Compound; Symmetry; Method; Remark; Result
PtRh2S4; Fd-3m; r²SCAN; -; "unit cell volume 959.8 Å³; number of atoms in the cell 56"
NaLi7Se4; P-43m; r²SCAN; -; "cell volume V 227.6 Å³; number of formula units Z 1; volume per atom 18.97 Å³"
triclinic PbRuF7; P-1; r2SCAN+rVV10; -; "cell volume V 236.9 Å³; number of atoms in the cell 18"
wurtzite AlN; -; PW91; -; "volume of the conventional unit cell 42.65 Å³; number of atoms in the cell 4; volume per atom 10.66 Å³"
hexagonal Nb5P6; P63/mcm; LDA; -; cell volume V (22 atoms) 356.5 Å³
trigonal InGa2N3; P3m1; GFN1-xTB (tight binding); -; "volume of the conventional unit cell 85.41 Å³; number of formula units Z 1"
rhombohedral Cs3AuSeS; R3c; r²SCAN; -; "unit-cell volume (hexagonal axes, Z = 6) 1536 Å³; volume per atom 42.68 Å³"
trigonal Ba2SrPt; P3m1; r2SCAN+rVV10; -; "cell volume 186.9 Å³; number of formula units Z 1"
monoclinic Na2Pb2O5; C2/m; r²SCAN; -; "unit cell volume 259.9 Å³; number of atoms in the cell 18"
tetragonal Mg2Ni; I4/mcm; PBE; -; "unit-cell volume 207.0 Å³; number of formula units Z 4"
tetragonal CdCoO2; P-4m2; PBEsol; not the ground state; volume of the conventional unit cell (4 atoms) 53.71 Å³
monoclinic MgRhF5; C2/c; r²SCAN; -; volume of the unit cell (Z = 4) 340.8 Å³
rhombohedral NaBiSe2; R-3m; PBEsol; -; "unit cell volume (hexagonal axes) 316.6 Å³; number of atoms in the cell 12; volume per atom 26.38 Å³"
rhombohedral SrGeF6; R-3m; r²SCAN; -; "cell volume V (hexagonal axes) 297.8 Å³; number of formula units Z 3"
ZrTaVSi6; P2; PET-OMAD-S (machine-learned potential); -; "unit cell volume 129.0 Å³; number of formula units Z 1"
NaCuAl2Se4; I-42m; r²SCAN; -; unit cell volume (Z = 2) 380.8 Å³